Task: estimate the r²SCAN with HSE06 band edges result for a carbon-for-nitrogen substitution in sodalite-type Mg4P6N12S.
Answer: charge-state transition level (+/0) referenced to the VBM 0.88 eV, charge-state transition level (+/0) under the CBM 5.48 eV, charge-state transition level (0/−) referenced to the VBM 2.69 eV and charge-state transition level (0/−) under the CBM 3.67 eV

Task: estimate the HSE06 result for an aluminum interstitial defect in glassy InGaZnO4 (mean over sites) (remark: this method failed its lab check; a learned potential made the glass; only 2 of 6 sites gave a value).
Answer: charge-state transition level (3+/+) referenced to the VBM 2.56 eV and charge-state transition level (3+/+) under the CBM 0.08 eV

Q: What does HSE06 give for a lanthanum-for-barium substitution in Ba2TiS4 in P21/m, no. 11 (site 2e at 0.21 0.25 0.04)?
A: The charge-state transition level (+/0) referenced to the VBM is 2.62 eV and the charge-state transition level (+/0) under the CBM is 0.68 eV.

Task: estimate the DD-RSH-CAM result for a fluorine-for-tellurium substitution in ordered CdTe0.5Se0.5 in P-4m2, no. 115.
Answer: charge-state transition level (+/−) referenced to the VBM 1.56 eV and charge-state transition level (+/−) under the CBM 0.21 eV

Task: estimate the HSE06 result for interstitial S in Ga2SiS in I-42d (remark: further charges may be stable).
Answer: charge-state transition level (0/2−) referenced to the VBM 1.87 eV and charge-state transition level (0/2−) under the CBM 0.24 eV

Q: What does HSE06 give for a chromium-for-zirconium substitution in Ba2PtZrO6 in Fm-3m, no. 225?
A: The charge-state transition level (+/0) referenced to the VBM is 0.01 eV, the charge-state transition level (+/0) under the CBM is 3.30 eV, the charge-state transition level (0/−) referenced to the VBM is 0.65 eV, the charge-state transition level (0/−) under the CBM is 2.66 eV, the charge-state transition level (−/2−) referenced to the VBM is 2.79 eV and the charge-state transition level (−/2−) under the CBM is 0.52 eV.

Task: estimate the r²SCAN+rVV10 with HSE06 band edges result for a nitrogen-for-selenium substitution in In4Se3 in Pnnm, no. 58 (site 4g at 0.35 0.1 0).
Answer: charge-state transition level (+/−) referenced to the VBM 0.47 eV and charge-state transition level (+/−) under the CBM 0.12 eV

Task: estimate the r2SCAN result for the beryllium-vacancy pair (Be_{Ga}–V_{Sb}) in GaSb (remark: the host may rearrange around Be_Ga–v_Sb(-2)).
Answer: charge-state transition level (0/2−) referenced to the VBM 0.34 eV

Task: estimate the r²SCAN with HSE06 band edges result for interstitial W in Mg3WN4 in Pmn21.
Answer: charge-state transition level (5+/4+) referenced to the VBM 0.53 eV, charge-state transition level (5+/4+) under the CBM 4.30 eV, charge-state transition level (3+/2+) referenced to the VBM 2.15 eV and charge-state transition level (3+/2+) under the CBM 2.68 eV

Q: What does HSE06 give for a fluorine-for-selenium substitution in ZnIn2Te3Se in P1, no. 1?
A: The charge-state transition level (+/−) referenced to the VBM is 1.03 eV and the charge-state transition level (+/−) under the CBM is 0.61 eV.

Task: estimate the r²SCAN with HSE06 band edges result for a nitrogen-for-oxygen substitution in Na2Ba2UO2S4 in P-1, no. 2 (remark: further charges may be stable).
Answer: charge-state transition level (0/−) referenced to the VBM 0.87 eV and charge-state transition level (0/−) under the CBM 1.69 eV

Q: What does DD-RSH-CAM give for Cu on Mg's site in CsMgH3 in R-3m (site 6c at 0 0 0.38) (remark: further charges may be stable)?
A: The charge-state transition level (3+/2+) referenced to the VBM is 0.76 eV, the charge-state transition level (3+/2+) under the CBM is 4.25 eV, the charge-state transition level (2+/+) referenced to the VBM is 1.80 eV, the charge-state transition level (2+/+) under the CBM is 3.21 eV, the charge-state transition level (+/0) referenced to the VBM is 2.74 eV and the charge-state transition level (+/0) under the CBM is 2.27 eV.

Task: estimate the HSE06 result for a fluorine-for-oxygen substitution in Bi2O2(SeO4) in Ccce, no. 68 (site 8h at 0.25 0 0.01).
Answer: charge-state transition level (+/−) referenced to the VBM 2.48 eV and charge-state transition level (+/−) under the CBM 1.05 eV

Task: estimate the DD-RSH-CAM result for an oxygen-site vacancy in BiBO3 in P21/c, no. 14 (site 4e at 0.26 0.02 0.36) (remark: further charges may be stable).
Answer: charge-state transition level (2+/0) referenced to the VBM 3.50 eV, charge-state transition level (2+/0) under the CBM 1.88 eV, charge-state transition level (0/2−) referenced to the VBM 4.14 eV and charge-state transition level (0/2−) under the CBM 1.25 eV

Q: What does r²SCAN+rVV10 with HSE06 band edges give for a nitrogen-for-selenium substitution in SrTeSe2 in Pm, no. 6 (site 2c at -0.01 0.25 0.65)?
A: The charge-state transition level (0/−) referenced to the VBM is 0.01 eV and the charge-state transition level (0/−) under the CBM is 0.93 eV.

Task: estimate the r²SCAN+rVV10 with HSE06 band edges result for a native iodine interstitial in BiTeI in P21/m, no. 11 (remark: further charges may be stable).
Answer: charge-state transition level (+/−) referenced to the VBM 1.14 eV and charge-state transition level (+/−) under the CBM 0.59 eV